First-principles data

NaLiCrCl₆ (space group P312, No. 149); r2SCAN+U; energy above hull: 88 meV/atom; states at Fermi level: 0.60 per eV per atom; unenhanced Sommerfeld coefficient: 12.69 mJ/(mol K²); density: 2.45 g/cm³
C4H5EuN2O7S (space group P21/c); r2SCAN+rVV10; energy above hull: 100 meV/atom; cohesive energy: 4.99 eV/atom; states at Fermi level: 0.15 per eV per atom; unenhanced Sommerfeld coefficient: 7.0 mJ/(mol K²); density: 2.99 g/cm³
La₂RhAgIn (space group P2₁/m, No. 11); r²SCAN; energy above hull: 56 meV/atom; cohesive energy: 4.31 eV/atom; states at Fermi level: 0.67 per eV per atom; unenhanced Sommerfeld coefficient: 7.90 mJ/(mol K²); density: 7.66 g/cm³
Pd₈PtAs₂ (space group C2/m, No. 12); r²SCAN; energy above hull: 52 meV/atom; cohesive energy: 4.25 eV/atom; states at Fermi level: 0.59 per eV per atom; unenhanced Sommerfeld coefficient: 15.4 mJ/(mol K²); density: 11.81 g/cm³; formation energy with spin-orbit coupling: -0.230 eV/atom